First-principles data

Formula, Space group, Case, Method, CV(298 K) from r2SCAN harmonic phonons [J/(mol K)]
Sc3SbTe2, R-3m, element: Te, "r2SCAN+rVV10, harmonic, at constant volume", 142.8
Hf3ScN2, P-3m1, -, "r2SCAN, harmonic, at constant volume", 127.2
AlCo4Mn3, I4/mmm, -, "r2SCAN, harmonic, at constant volume", 176.8
pyrite-type ZnSe2, -, element: Zn, "r2SCAN, harmonic, at constant volume", 71.7